First-principles data

| Formula | Symmetry | System | Method | Remark | Result |
|---|---|---|---|---|---|
| AlCdSbSe | R3m, #160 | electron carriers | r²SCAN with spin–orbit coupling | The undoped crystal's own electrons and holes change the coefficient by 10 μV/K or more up to 10¹⁸ per cm³ at 900 K, and the second set's often at heavier doping and lower temperature too. Those values hang on the gap, and on giving electrons and holes the same relaxation time. r2SCAN usually makes a gap too narrow. HSE06 gives these bands a gap of 1.06 eV | thermopower at 600 K for a doping level of 1e+18 cm⁻³ -330 μV/K; thermopower at 600 K for a doping level of 1e+19 cm⁻³ -153 μV/K; thermopower at 600 K for a doping level of 1e+20 cm⁻³ -50 μV/K |
| Ba2SrCaSe4 | P2/m | holes | r²SCAN with spin–orbit coupling | - | thermopower at 600 K for a doping level of 1e+18 cm⁻³ 611 μV/K; thermopower at 600 K for a doping level of 1e+19 cm⁻³ 414 μV/K; thermopower at 600 K for a doping level of 1e+20 cm⁻³ 226 μV/K; thermopower at 600 K for a doping level of 1e+21 cm⁻³ 90 μV/K |
| YbCuBi | P63mc | electrons | r²SCAN with spin–orbit coupling | The undoped crystal's own electrons and holes change the coefficient by 10 μV/K or more up to 10²¹ per cm³ at 300 K, up to 10²¹ at 600 K and up to 10²¹ at 900 K, and the second set's often at heavier doping and lower temperature too. Those values hang on the overlap, and on giving electrons and holes the same relaxation time. r2SCAN can close a real gap. HSE06 gives these bands no gap | thermopower at 600 K for a doping level of 1e+18 cm⁻³ -70 μV/K; thermopower at 600 K for a doping level of 1e+19 cm⁻³ -70 μV/K; thermopower at 600 K for a doping level of 1e+20 cm⁻³ -69 μV/K; thermopower at 600 K for a doping level of 1e+21 cm⁻³ -60 μV/K |
| Ba3Bi2O8 | R-3m | electrons | r²SCAN with spin–orbit coupling | - | thermopower at 600 K for a doping level of 1e+18 cm⁻³ -465 μV/K; thermopower at 600 K for a doping level of 1e+19 cm⁻³ -271 μV/K; thermopower at 600 K for a doping level of 1e+20 cm⁻³ -108 μV/K |
| Mo2YLiO8 | P-1, #2 | hole carriers | r²SCAN with spin–orbit coupling | The holes are so heavy that they may hop rather than move in bands, which the calculation assumes | thermopower at 600 K for a doping level of 1e+18 cm⁻³ 813 μV/K; thermopower at 600 K for a doping level of 1e+19 cm⁻³ 615 μV/K; thermopower at 600 K for a doping level of 1e+20 cm⁻³ 416 μV/K; thermopower at 600 K for a doping level of 1e+21 cm⁻³ 218 μV/K |
| K3Sb2(NO3)2F7 | C2/m | electrons | HSE06 with spin–orbit coupling | - | thermopower at 600 K for a doping level of 1e+18 cm⁻³ -725 μV/K; thermopower at 600 K for a doping level of 1e+19 cm⁻³ -527 μV/K; thermopower at 600 K for a doping level of 1e+20 cm⁻³ -327 μV/K; thermopower at 600 K for a doping level of 1e+21 cm⁻³ -114 μV/K |
| Na2BO3H | Pnma, #62 | hole carriers | HSE06 with spin–orbit coupling | - | thermopower at 600 K for a doping level of 1e+18 cm⁻³ 794 μV/K; thermopower at 600 K for a doping level of 1e+19 cm⁻³ 596 μV/K; thermopower at 600 K for a doping level of 1e+20 cm⁻³ 398 μV/K; thermopower at 600 K for a doping level of 1e+21 cm⁻³ 200 μV/K |
| Y2S3 | Pnma, #62 | hole carriers | r²SCAN with spin–orbit coupling | The undoped crystal's own electrons and holes change the coefficient by 10 μV/K or more up to 10¹⁸ per cm³ at 900 K, and the second set's often at heavier doping and lower temperature too. Those values hang on the gap, and on giving electrons and holes the same relaxation time. r2SCAN usually makes a gap too narrow. HSE06 gives these bands a gap of 1.44 eV | thermopower at 600 K for a doping level of 1e+18 cm⁻³ 597 μV/K; thermopower at 600 K for a doping level of 1e+19 cm⁻³ 400 μV/K; thermopower at 600 K for a doping level of 1e+20 cm⁻³ 217 μV/K; thermopower at 600 K for a doping level of 1e+21 cm⁻³ 69 μV/K |
| gamma-SeO2 | - | electron carriers | r²SCAN with spin–orbit coupling | - | thermopower at 600 K for a doping level of 1e+18 cm⁻³ -659 μV/K; thermopower at 600 K for a doping level of 1e+19 cm⁻³ -461 μV/K; thermopower at 600 K for a doping level of 1e+20 cm⁻³ -265 μV/K; thermopower at 600 K for a doping level of 1e+21 cm⁻³ -95 μV/K |
| CdHg2SeS2 | Cmc2_1, #36 | electron carriers | r²SCAN with spin–orbit coupling | The undoped crystal's own electrons and holes change the coefficient by 10 μV/K or more up to 10¹⁸ per cm³ at 600 K and up to 10¹⁸ at 900 K, and the second set's often at heavier doping and lower temperature too. Those values hang on the gap, and on giving electrons and holes the same relaxation time. r2SCAN usually makes a gap too narrow. HSE06 gives these bands a gap of 0.79 eV | thermopower at 600 K for a doping level of 1e+18 cm⁻³ -187 μV/K; thermopower at 600 K for a doping level of 1e+19 cm⁻³ -90 μV/K |
| MgHg3Se4 | I-42m | electrons | r²SCAN with spin–orbit coupling | The undoped crystal's own electrons and holes change the coefficient by 10 μV/K or more up to 10¹⁸ per cm³ at 600 K and up to 10¹⁸ at 900 K, and the second set's often at heavier doping and lower temperature too. Those values hang on the gap, and on giving electrons and holes the same relaxation time. r2SCAN usually makes a gap too narrow. HSE06 gives these bands a gap of 0.69 eV | thermopower at 600 K for a doping level of 1e+18 cm⁻³ -176 μV/K; thermopower at 600 K for a doping level of 1e+19 cm⁻³ -90 μV/K |
| Si2BP | I-42d, #122 | electron carriers | HSE06 with spin–orbit coupling | - | thermopower at 600 K for a doping level of 1e+18 cm⁻³ -552 μV/K; thermopower at 600 K for a doping level of 1e+19 cm⁻³ -356 μV/K; thermopower at 600 K for a doping level of 1e+20 cm⁻³ -175 μV/K; thermopower at 600 K for a doping level of 1e+21 cm⁻³ -52 μV/K |
| SnZnSbP | Cc, #9 | hole carriers | HSE06 with spin–orbit coupling | - | thermopower at 600 K for a doping level of 1e+18 cm⁻³ 474 μV/K; thermopower at 600 K for a doping level of 1e+19 cm⁻³ 283 μV/K; thermopower at 600 K for a doping level of 1e+20 cm⁻³ 138 μV/K; thermopower at 600 K for a doping level of 1e+21 cm⁻³ 61 μV/K |
| HfS3 | Cmcm, #63 | hole carriers | r²SCAN with spin–orbit coupling | The undoped crystal's own electrons and holes change the coefficient by 10 μV/K or more up to 10¹⁸ per cm³ at 900 K, and the second set's often at heavier doping and lower temperature too. Those values hang on the gap, and on giving electrons and holes the same relaxation time. r2SCAN usually makes a gap too narrow. HSE06 gives these bands a gap of 1.79 eV | thermopower at 600 K for a doping level of 1e+18 cm⁻³ 662 μV/K; thermopower at 600 K for a doping level of 1e+19 cm⁻³ 465 μV/K; thermopower at 600 K for a doping level of 1e+20 cm⁻³ 278 μV/K; thermopower at 600 K for a doping level of 1e+21 cm⁻³ 139 μV/K |
| Na2CdS2O8 | C2/c, #15 | electron carriers | r²SCAN with spin–orbit coupling | - | thermopower at 600 K for a doping level of 1e+18 cm⁻³ -512 μV/K; thermopower at 600 K for a doping level of 1e+19 cm⁻³ -316 μV/K; thermopower at 600 K for a doping level of 1e+20 cm⁻³ -138 μV/K |
| M-type TaLuO4 | - | hole carriers | r²SCAN with spin–orbit coupling | - | thermopower at 600 K for a doping level of 1e+18 cm⁻³ 760 μV/K; thermopower at 600 K for a doping level of 1e+19 cm⁻³ 562 μV/K; thermopower at 600 K for a doping level of 1e+20 cm⁻³ 365 μV/K; thermopower at 600 K for a doping level of 1e+21 cm⁻³ 184 μV/K |